Compound & Symmetry & System & Functional & Remark & Result \\
\hline
K$_3$BAs$_2$ & C2/c, #15 & Fe-on-K substitution (Fe$_{\mathrm{K}}$), Wyckoff position 8f (0.2, 0.45, 0.98) & HSE & - & (+1/0) CTL above the VBM 0.72 eV; (+1/0) CTL below the CBM 1.38 eV; (0/-1) CTL above the VBM 2.08 eV; (0/-1) CTL below the CBM 0.03 eV \\
In$_2$AlN$_3$ & P-3m1, #164 & (0001) in-plane biaxial strain of -0.8% & CHGNet 0.3.0 (machine-learned potential) & - & mean atomic volume 11.4 Å3/atom \\
LiFeSi$_2$O$_6$ & P2$_1$/c, #14 & 600 K & r2SCAN+U & - & median phonon mean free path for heat conduction 6.0 nm; median heat-carrier speed 3.7 km/s; median τ$_{ph}$ (heat carriers) 1.4 ps \\
Li$_2$CrV(PO$_4$)$_2$(OH)$_2$ & P-1, #2 & - & r2SCAN+U & - & site-averaged Cr spin moment (incl. induced contributions) 3 Bohr magnetons; site-averaged V spin moment (incl. induced contributions) 2 Bohr magnetons \\
P-6m2 TaN(10-10) on I-42d ZnSiAs2(101) & - & - & r2SCAN+rVV10 & - & closest atomic contact across the interface 2.01 Å; interface dipole Δ 0.343 eV \\
amorphous Si$_{0.72}$Ca$_{0.17}$B$_{0.11}$O$_{0.562}$N$_{0.809}$ & - & - & r2SCAN+rVV10 & a learned potential made the glass & clamped-ion relative permittivity 3.31; total static dielectric constant 8.25 \\
La$_2$NBr$_2$F & Ibam, #72 & - & r²SCAN & - & ΔH$_f$ -2.76 eV/atom \\
Au2In2Se3S & C2 & - & r2SCAN+rVV10 & - & B/G ratio 2.58; longitudinal wave velocity 2.57 km/s; v$_t$ 1.30 km/s; mean sound velocity v$_m$ 1.46 km/s; T$_D$ 147 K; minimum lattice thermal conductivity 0.33 W/(m K) \\
Cu2OF2 & C2/c & - & HSE & - & ΔH$_f$ -1.41 eV/atom \\
Ag$_5$HgCl$_{12}$ & P-1, #2 & - & r2SCAN+rVV10 & - & d$_{NN}$(Ag–Cl) 2.45 Å; d$_{NN}$(Hg–Cl) 2.58 Å \\
Rh$_6$GaSn & Cmmm, #65 & - & HSE & - & calculated electronic band gap 0.00 eV \\
BiIn$_2$Se$_4$ & I4/m, #87 & - & r2SCAN+rVV10 & - & energy separation to the next valence band of the same spin 0.27 eV \\